Calculated properties

Bi$_{4}$NbTi$_{4}$ [I4/m, no. 87]; r2SCAN; energy above the convex hull 0.0 meV per atom; cohesive energy E$_{c}$ 4.06 eV per atom; density of states at the Fermi energy 0.66 per eV per atom; bare Sommerfeld coefficient 14.04 mJ/(mol K²); mass density 8.84 g/cc; formation energy with SOC -0.213 eV per atom
ThCeNa$_{2}$Se$_{4}$ [P2/m, no. 10]; r2SCAN+rVV10; energy above the convex hull 38 meV per atom; cohesive energy E$_{c}$ 4.79 eV per atom; density of states at the Fermi energy 0.57 per eV per atom; bare Sommerfeld coefficient 10.80 mJ/(mol K²); mass density 5.68 g/cc; formation energy with SOC -1.817 eV per atom
Al$_{4}$Ir$_{2}$RhCa [R$\bar{3}$m, no. 166]; r2SCAN; energy above the convex hull 70 meV per atom; cohesive energy E$_{c}$ 5.40 eV per atom; density of states at the Fermi energy 0.13 per eV per atom; bare Sommerfeld coefficient 2.40 mJ/(mol K²); mass density 7.89 g/cc; formation energy with SOC -0.868 eV per atom
ZnLa$_{2}$SrO$_{5}$ [P4/ncc, no. 130]; a learned potential, harmonic, on a structure that the potential relaxed and DFT didn't; upper-to-lower edge frequency ratio of the lowest phonon band gap (machine-learning potential, 1 if no gap) 1.14; MLIP zero-point energy E$_{ZPE}$ 48.8 meV per atom; vibrational entropy at 298 K from a machine-learning potential 235.8 J/(mol K)
Rh$_{2}$NiY$_{2}$Si$_{3}$ [Amm2, no. 38]; r2SCAN; energy above the convex hull 0.0 meV per atom; cohesive energy E$_{c}$ 5.80 eV per atom; density of states at the Fermi energy 0.40 per eV per atom; bare Sommerfeld coefficient 7.60 mJ/(mol K²); mass density 6.47 g/cc
Cu$_{3}$Pt$_{5}$ [Cmmm, no. 65]; r2SCAN; energy above the convex hull 27 meV per atom; cohesive energy E$_{c}$ 5.15 eV per atom; density of states at the Fermi energy 0.76 per eV per atom; bare Sommerfeld coefficient 14.40 mJ/(mol K²); mass density 17.3 g/cc; formation energy with SOC -0.124 eV per atom
In$_{7}$Mg$_{12}$Sr$_{2}$ [P$\bar{3}$, no. 147]; r2SCAN; energy above the convex hull 29 meV per atom; cohesive energy E$_{c}$ 2.16 eV per atom; density of states at the Fermi energy 0.48 per eV per atom; bare Sommerfeld coefficient 23.7 mJ/(mol K²); mass density 3.88 g/cc
Ga$_{2}$ZnMn$_{5}$ [I4/mmm, no. 139]; r2SCAN; cohesive energy E$_{c}$ 3.05 eV per atom; density of states at the Fermi energy 0.50 per eV per atom; bare Sommerfeld coefficient 9.36 mJ/(mol K²); mass density 7.18 g/cc
MgTa2O6 [P42/mnm]; r2SCAN, harmonic; edge wavenumber ratio ν$_{high}$/ν$_{low}$ for the first gap in the r2SCAN lattice vibration spectrum (1 in the absence of a gap) 1.05; zero-point energy (ZPE) calculated with r2SCAN 70.7 meV per atom; DFT (r2SCAN) vibrational entropy at T = 298 K 166.5 J/(mol K)
InGa2N3 [Cmc21]; r2SCAN; C$_{v}$(50 K) 16.2 J/(mol K); C$_{v}$(100 K) 44.4 J/(mol K); C$_{v}$(200 K) 84.0 J/(mol K); C$_{v}$(298 K) 109.2 J/(mol K); C$_{v}$(600 K) 136.8 J/(mol K); C$_{v}$(1000 K) 144.6 J/(mol K)
Rh$_{4}$FeMg$_{3}$ [Pmmm, no. 47]; r2SCAN; energy above the convex hull 6 meV per atom; cohesive energy E$_{c}$ 4.38 eV per atom; density of states at the Fermi energy 0.33 per eV per atom; bare Sommerfeld coefficient 6.24 mJ/(mol K²); mass density 7.82 g/cc
Au$_{4}$Cu$_{2}$Pd$_{3}$ [C2/m, no. 12]; r2SCAN; energy above the convex hull 18 meV per atom; cohesive energy E$_{c}$ 3.86 eV per atom; density of states at the Fermi energy 0.28 per eV per atom; bare Sommerfeld coefficient 5.85 mJ/(mol K²); mass density 14.83 g/cc; formation energy with SOC -0.119 eV per atom